DFT results

[r2SCAN] ordered HfIn0.8Al0.2 (space group P4/mmm): shortest Hf–Al distance = 2.93 Å, minimum Hf–Hf interatomic distance = 3.08 Å, minimum In–In interatomic distance = 3.08 Å
[r2SCAN+rVV10] LiSrBrCl2 (space group P21/m): hole mass along the b-axis = 2.3 m_e, effective mass of holes at an angle of 5° to [10−1] = 2.7 m_e, effective mass of holes at an angle of 5° to [101] = 5.9 m_e
[r2SCAN] Zr9Mo4Ru (space group P6_3/mmc): volume-specific absorption cross-section σ_abs/V of a small sphere in H₂O (400–700 nm) = 12 μm²/μm³, volume-specific absorption cross-section σ_abs/V of a small sphere in H₂O (700–1350 nm) = 3.6 μm²/μm³
[HSE06] YScCu (space group P4/nmm) (remark: doubtful: it includes the strain energy of another functional's geometry): E_f = -0.2 eV/atom
[r2SCAN+rVV10] C7H8CuIN2O (space group P-1), (01-1) surface, ending in H (out of OH2) over OH (out of OH2) and CH, from the bulk band edges: CBM depth below vacuum = 3.0 eV
[GW (G₀W₀@r2SCAN)] KAgSe (space group P4/nmm): quasiparticle weight at the valence band maximum = 0.76, spectral weight of the quasiparticle peak at the CBM = 0.80
[r2SCAN+rVV10 with HSE06 band edges] Bi3AsTe6 (space group R3m), Te vacancy, at (0, 0, 0.7), Wyckoff 3a (remark: further charges may be stable): (2+/0) transition level above the valence band = 0.49 eV, (2+/0) transition level below the conduction band = 0.16 eV
[r2SCAN+U shifted to the HSE06 gap] Rb2CaMnF6 (space group Fm-3m): direct absorption onset at α = 10 μm⁻¹ = 9.02 eV, linear absorption coefficient (direct transitions, 589 nm) = 0.00 per μm, theoretical maximum power conversion efficiency of a 0.5 μm thick solar cell from direct absorption = 0.0 %
[r2SCAN + SOC] post-perovskite CaPtO3, n-type conduction: peak thermoelectric power factor per relaxation time at 300 K = 26 ×10¹⁰ W/(m K² s), peak thermoelectric power factor per relaxation time at 600 K = 53 ×10¹⁰ W/(m K² s), peak thermoelectric power factor per relaxation time at 900 K = 70 ×10¹⁰ W/(m K² s)
[r2SCAN+rVV10] AgInAl4Se8 (space group C2): shear modulus G = 20.8 GPa, Young's modulus (Y) = 53.3 GPa, Poisson ratio = 0.28, calculated density = 4.52 g/cm3, modulus of hydrostatic compression = 41.0 GPa, universal anisotropy index (5G_V/GR + KV/KR − 6) = 1.1
[r2SCAN+rVV10 with HSE06 band edges] monoclinic As2Se3, As self-interstitial (remark: further charges may be stable): (3+/2+) triple donor level above the valence band = 0.36 eV, (3+/2+) triple donor level below the conduction band = 1.64 eV, (2+/+) double donor level above the valence band = 0.50 eV, (2+/+) double donor level below the conduction band = 1.50 eV
[HSE06 + SOC] Li8N2Se (space group I4_1md), n-type conduction: maximum power factor divided by relaxation time at 300 K with a Seebeck coefficient magnitude of at least 100 μV/K = 2.3 ×10¹⁰ W/(m K² s), maximum power factor divided by relaxation time at 600 K with a Seebeck coefficient magnitude of at least 100 μV/K = 6.4 ×10¹⁰ W/(m K² s), maximum power factor divided by relaxation time at 900 K with a Seebeck coefficient magnitude of at least 100 μV/K = 34 ×10¹⁰ W/(m K² s)
[HSE06] Y3AlO6 (space group Cmc2_1), Y vacancy, 8b (0.19, 0.39, 0.04): (2+/+) double donor level above the valence band = 0.04 eV, (2+/+) double donor level below the conduction band = 6.04 eV, (+/0) donor level above the valence band = 1.25 eV, donor ionization energy (+/0) = 4.82 eV, acceptor ionization energy (0/-) = 1.51 eV, (0/-) acceptor level below the conduction band = 4.56 eV
[PBEsol+DMFT at 600 K with a fixed double counting] Fe3Pd13 (space group P4/mmm), double counting: fixed, bands: pbesol, kelvin: 600: relative DMFT spectral weight of the magnetic ions at the poorer gap edge (taken as 0 for no gap or a gap set by a wide band) = 0.00 %
[r2SCAN+U] Ce2SiO4Te (space group Pbcm): shear modulus G = 49.7 GPa, Young's modulus (Y) = 130 GPa, Poisson ratio = 0.30, calculated density = 6.29 g/cm3, modulus of hydrostatic compression = 109 GPa, universal anisotropy index (5G_V/GR + KV/KR − 6) = 0.12; vs experiment: Ce2SiO4Te (orthorhombic): density = 6.356 g/cm³ (single crystal, 153 K, calculated from X-ray cell)
[PBEsol] VCr3 (space group Cmcm): E_f = -0.1 eV/atom
[r2SCAN+D3(BJ)-ATM] CuAg2Al3S6 (space group C2): electron band mass = 0.25 m_e
[r2SCAN+rVV10 with HSE06 band edges] BaTe3 (space group P-42_1m), Br substituting for Te, lattice site 4e (0.2, 0.7, 0.5), growth environment where the defect forms most readily: defect formation energy of the +1 charge state for EF at the valence band edge = 0.12 eV, defect formation energy of the 0 charge state for EF at the valence band edge = 1.00 eV, defect formation energy of the -1 charge state for EF at the valence band edge = 2.03 eV
[r2SCAN+D3(BJ)-ATM] InSiGe2C3N (space group Pm), lattice parameters set to GaSiGe2C3N values: computed minimum direct energy gap = 3.232 eV
[r2SCAN] TmFe6Ge6 (space group Immm) (remark: 4f levels left out): computed Eg = 0.0 eV
[HISS] UPtSn (space group P-62m): net magnetization = 1.0 Bohr magnetons per atom
[PBEsol+DMFT] melilite-type K2CoV2O7, N substituting for O (next to 2 V), 1-in-14 replacement: long-time d-shell moment in the paramagnet (maximum over sites) = 3.734 μ_B, max. d-shell μ_inst = 3.772 μ_B
[r2SCAN] YMg11 (space group I4_1/amd): atomic volume = 24 Å³/atom
[HSE06] MnFe2Ti3(PO4)6 (space group P1): computed Eg = 2.1 eV
[r2SCAN] CaCu5-type YCu5 (space group P6/mmm): ρ × λ (worst axis) = 13.5 ×10⁻¹⁶ Ω m²
[r2SCAN with HSE06 band edges] Hg2(AsO4)F (space group C2/c), O self-interstitial: (-/2-) double acceptor level above the valence band = 1.74 eV, (-/2-) double acceptor level below the conduction band = 0.47 eV
[r2SCAN] TiV6Ge (space group Pm-3), (221) surface plane: vacuum work function = 3.8 eV
[r2SCAN] MgAg4Bi (space group F-43m): volume-specific absorption cross-section σ_abs/V of a small sphere in H₂O (400–700 nm) = 14 μm²/μm³, volume-specific absorption cross-section σ_abs/V of a small sphere in H₂O (700–1350 nm) = 4.9 μm²/μm³
[r2SCAN+rVV10 and r2SCAN] ordered Mg0.5Hg0.5Se (space group Pmn2_1): elastic constant C11 = 77.1 GPa, elastic constant C12 = 32.3 GPa, elastic constant C13 = 47.1 GPa, elastic constant C22 = 74.8 GPa, elastic constant C23 = 44.7 GPa, elastic constant C33 = 61.5 GPa
[r2SCAN] Sr2Pd3In (space group R-3m): Im ε_inter at ħω = 3 eV = 7.1, Im ε_inter at ħω = 5 eV = 4.9
[r2SCAN+rVV10 with HSE06 band edges] Sm3Au3Bi4 (space group I-43d), C on Bi's site, in the growth that favours it most: defect formation energy with EF halfway between the VBM and CBM = 4.28 eV
[r2SCAN] V4Al23 (space group P63/mmc): N(EF) = 0.40 per eV per atom